DFT results

At the PET-MAD, harmonic (on a structure that the potential relaxed and DFT didn't) level, TiNb4 (I4/m) shows an edge ratio ν_high/ν_low of the lowest-lying vibrational band gap predicted by an ML potential (1 for a gapless spectrum) of 1, an EZP (ML potential) of 26.4 meV atom⁻¹, a vibrational entropy at 298 K from a machine-learning potential of 182.0 J/(mol K) and a lattice specific heat Cv at 298 K (harmonic phonons, ML potential) of 119.5 J/(mol K).

According to PET-MAD, harmonic (on a structure that the potential relaxed and DFT didn't), cubic BaCl2 has an edge ratio ν_high/ν_low of the lowest-lying vibrational band gap predicted by an ML potential (1 for a gapless spectrum) of 1, an EZP (ML potential) of 22.5 meV atom⁻¹, a vibrational entropy at 298 K from a machine-learning potential of 123.0 J/(mol K) and a lattice specific heat Cv at 298 K (harmonic phonons, ML potential) of 72.6 J/(mol K). In the lab, BaCl2 (Pnma) shows a standard entropy of 30 cal/(mol K) (298 K) and a heat capacity of 75.14 J/(mol K).

At the PET-OMAD, harmonic (on a structure that the potential relaxed and DFT didn't) level, NaPd2H2 (I4/mmm) (element: H) shows an edge ratio ν_high/ν_low of the lowest-lying vibrational band gap predicted by an ML potential (1 for a gapless spectrum) of 2.15, an EZP (ML potential) of 68.2 meV atom⁻¹, a vibrational entropy at 298 K from a machine-learning potential of 122.0 J/(mol K), a lattice specific heat Cv at 298 K (harmonic phonons, ML potential) of 92.5 J/(mol K), a MLIP-predicted mean hydrogen phonon frequency of 703 cm⁻¹ and a √⟨u²⟩ per Cartesian direction for H at T = 298 K (machine-learned force field) of 0.174 Å.

According to a learned potential, harmonic, on a structure that the potential relaxed and DFT didn't, CsSrTaO4 (P4/nmm) has an edge ratio ν_high/ν_low of the lowest-lying vibrational band gap predicted by an ML potential (1 for a gapless spectrum) of 1.08, an EZP (ML potential) of 53.2 meV atom⁻¹ and a vibrational entropy at 298 K from a machine-learning potential of 186.2 J/(mol K).

According to a learned potential, harmonic, on a structure that the potential relaxed and DFT didn't, RbLiAl2Se4 (Ima2) has an edge ratio ν_high/ν_low of the lowest-lying vibrational band gap predicted by an ML potential (1 for a gapless spectrum) of 1.04, an EZP (ML potential) of 36.6 meV atom⁻¹ and a vibrational entropy at 298 K from a machine-learning potential of 284.0 J/(mol K).

According to a learned potential, harmonic, on a structure that the potential relaxed and DFT didn't, MgNi2P2 (I4/mmm) has an edge ratio ν_high/ν_low of the lowest-lying vibrational band gap predicted by an ML potential (1 for a gapless spectrum) of 1.3, an EZP (ML potential) of 43.0 meV atom⁻¹ and a vibrational entropy at 298 K from a machine-learning potential of 134.0 J/(mol K).

According to a learned potential, harmonic, on a structure that the potential relaxed and DFT didn't, Te7Se2O18 (C2) has an edge ratio ν_high/ν_low of the lowest-lying vibrational band gap predicted by an ML potential (1 for a gapless spectrum) of 1.04, an EZP (ML potential) of 63.3 meV atom⁻¹ and a vibrational entropy at 298 K from a machine-learning potential of 626 J/(mol K).

According to a learned potential, harmonic, on a structure that the potential relaxed and DFT didn't, HgBeCl4 (P42/m) has an edge ratio ν_high/ν_low of the lowest-lying vibrational band gap predicted by an ML potential (1 for a gapless spectrum) of 1.03, an EZP (ML potential) of 40.3 meV atom⁻¹ and a vibrational entropy at 298 K from a machine-learning potential of 230.4 J/(mol K).

According to PET-OMAD, harmonic (on a structure that the potential relaxed and DFT didn't), IrZn (C2/m) (element: Zn) has an edge ratio ν_high/ν_low of the lowest-lying vibrational band gap predicted by an ML potential (1 for a gapless spectrum) of 1, an EZP (ML potential) of 28.0 meV atom⁻¹, a vibrational entropy at 298 K from a machine-learning potential of 70.6 J/(mol K), a lattice specific heat Cv at 298 K (harmonic phonons, ML potential) of 47.6 J/(mol K), a MLIP-predicted mean zinc phonon frequency of 172 cm⁻¹ and a √⟨u²⟩ per Cartesian direction for Zn at T = 298 K (machine-learned force field) of 0.076 Å.

According to PET-OMAD, harmonic (on a structure that the potential relaxed and DFT didn't), SrPd3As (P4mm) has an edge ratio ν_high/ν_low of the lowest-lying vibrational band gap predicted by an ML potential (1 for a gapless spectrum) of 1.07, an EZP (ML potential) of 24.3 meV atom⁻¹, a vibrational entropy at 298 K from a machine-learning potential of 201.5 J/(mol K) and a lattice specific heat Cv at 298 K (harmonic phonons, ML potential) of 120.0 J/(mol K).

At the a learned potential, harmonic, on a structure that the potential relaxed and DFT didn't level, Pd8Pt11Zn5 (P4/mmm) shows an edge ratio ν_high/ν_low of the lowest-lying vibrational band gap predicted by an ML potential (1 for a gapless spectrum) of 1, an EZP (ML potential) of 25.9 meV atom⁻¹ and a vibrational entropy at 298 K from a machine-learning potential of 888 J/(mol K).

At the PET-MAD, harmonic, on a structure that the potential relaxed and DFT didn't level, TlYI4 (P-1) shows an edge ratio ν_high/ν_low of the lowest-lying vibrational band gap predicted by an ML potential (1 for a gapless spectrum) of 1.12, an EZP (ML potential) of 13.3 meV atom⁻¹ and a vibrational entropy at 298 K from a machine-learning potential of 346.8 J/(mol K).

At the PET-OMat, harmonic (on a structure that the potential relaxed and DFT didn't) level, NbTeSe (Pmma) shows an edge ratio ν_high/ν_low of the lowest-lying vibrational band gap predicted by an ML potential (1 for a gapless spectrum) of 1, an EZP (ML potential) of 26.7 meV atom⁻¹, a vibrational entropy at 298 K from a machine-learning potential of 113.1 J/(mol K) and a lattice specific heat Cv at 298 K (harmonic phonons, ML potential) of 71.4 J/(mol K).

According to PET-MAD, harmonic (on a structure that the potential relaxed and DFT didn't), Zr8CuCd (P4/mmm) has an edge ratio ν_high/ν_low of the lowest-lying vibrational band gap predicted by an ML potential (1 for a gapless spectrum) of 1, an EZP (ML potential) of 22.5 meV atom⁻¹, a vibrational entropy at 298 K from a machine-learning potential of 403 J/(mol K) and a lattice specific heat Cv at 298 K (harmonic phonons, ML potential) of 242 J/(mol K).

At the a learned potential, harmonic, on a structure that the potential relaxed and DFT didn't level, GdRuH3 (Pm-3m) (element: H) shows an edge ratio ν_high/ν_low of the lowest-lying vibrational band gap predicted by an ML potential (1 for a gapless spectrum) of 2.61, an EZP (ML potential) of 109.0 meV atom⁻¹, a vibrational entropy at 298 K from a machine-learning potential of 94.5 J/(mol K), a MLIP-predicted mean hydrogen phonon frequency of 901 cm⁻¹ and a √⟨u²⟩ per Cartesian direction for H at T = 298 K (machine-learned force field) of 0.165 Å.

At the PET-MAD, harmonic, on a structure that the potential relaxed and DFT didn't level, BaSrAu2Sb2 (P-6m2) shows an edge ratio ν_high/ν_low of the lowest-lying vibrational band gap predicted by an ML potential (1 for a gapless spectrum) of 1.12, an EZP (ML potential) of 16.6 meV atom⁻¹ and a vibrational entropy at 298 K from a machine-learning potential of 292.2 J/(mol K).

According to PET-OMat, harmonic (on a structure that the potential relaxed and DFT didn't), CeNb6Ru3 (C2/m) has an edge ratio ν_high/ν_low of the lowest-lying vibrational band gap predicted by an ML potential (1 for a gapless spectrum) of 1, an EZP (ML potential) of 28.9 meV atom⁻¹, a vibrational entropy at 298 K from a machine-learning potential of 344 J/(mol K) and a lattice specific heat Cv at 298 K (harmonic phonons, ML potential) of 237 J/(mol K).

According to a learned potential, harmonic, on a structure that the potential relaxed and DFT didn't, CuZnTlP4 (I-4m2) (element: Tl) has an edge ratio ν_high/ν_low of the lowest-lying vibrational band gap predicted by an ML potential (1 for a gapless spectrum) of 1.1, an EZP (ML potential) of 39.1 meV atom⁻¹, a vibrational entropy at 298 K from a machine-learning potential of 241.5 J/(mol K), a MLIP-predicted mean thallium phonon frequency of 29 cm⁻¹ and a √⟨u²⟩ per Cartesian direction for Tl at T = 298 K (machine-learned force field) of 0.214 Å.

According to a learned potential, harmonic, on a structure that the potential relaxed and DFT didn't, Sc3RuRh2Sn3 (P-62m) (element: Sn) has an edge ratio ν_high/ν_low of the lowest-lying vibrational band gap predicted by an ML potential (1 for a gapless spectrum) of 1, an EZP (ML potential) of 30.5 meV atom⁻¹, a vibrational entropy at 298 K from a machine-learning potential of 298.8 J/(mol K), a MLIP-predicted mean tin phonon frequency of 145 cm⁻¹ and a √⟨u²⟩ per Cartesian direction for Sn at T = 298 K (machine-learned force field) of 0.070 Å.

According to a learned potential, harmonic, on a structure that the potential relaxed and DFT didn't, KNa2I3O9 (P3c1) (element: K) has an edge ratio ν_high/ν_low of the lowest-lying vibrational band gap predicted by an ML potential (1 for a gapless spectrum) of 1.48, an EZP (ML potential) of 56.9 meV atom⁻¹, a vibrational entropy at 298 K from a machine-learning potential of 405 J/(mol K) and a MLIP-predicted mean potassium phonon frequency of 120 cm⁻¹.

At the a learned potential, harmonic, on a structure that the potential relaxed and DFT didn't level, Li2CdCl4 (C2) shows an edge ratio ν_high/ν_low of the lowest-lying vibrational band gap predicted by an ML potential (1 for a gapless spectrum) of 1.13, an EZP (ML potential) of 34.0 meV atom⁻¹ and a vibrational entropy at 298 K from a machine-learning potential of 233.1 J/(mol K).

According to a learned potential, harmonic, on a structure that the potential relaxed and DFT didn't, Sc3Mg3RhPd2 (P-62m) has an edge ratio ν_high/ν_low of the lowest-lying vibrational band gap predicted by an ML potential (1 for a gapless spectrum) of 1.3, an EZP (ML potential) of 31.7 meV atom⁻¹ and a vibrational entropy at 298 K from a machine-learning potential of 305.1 J/(mol K).

According to a learned potential, harmonic, on a structure that the potential relaxed and DFT didn't, Ce4Ni15Al5 (Cmmm) has an edge ratio ν_high/ν_low of the lowest-lying vibrational band gap predicted by an ML potential (1 for a gapless spectrum) of 1, an EZP (ML potential) of 34.6 meV atom⁻¹ and a vibrational entropy at 298 K from a machine-learning potential of 751 J/(mol K).

At the PET-OMAD, harmonic, on a structure that the potential relaxed and DFT didn't level, SrCdSbH (P-3m1) (element: Sr) shows an edge ratio ν_high/ν_low of the lowest-lying vibrational band gap predicted by an ML potential (1 for a gapless spectrum) of 1.07, an EZP (ML potential) of 50.4 meV atom⁻¹, a vibrational entropy at 298 K from a machine-learning potential of 147.2 J/(mol K), a MLIP-predicted mean strontium phonon frequency of 88 cm⁻¹, a MLIP-predicted mean force constant ⟨k⟩ of Sr atoms of 46 N/m and a √⟨u²⟩ per Cartesian direction for Sr at T = 0 K (machine-learned force field) of 0.0529 Å.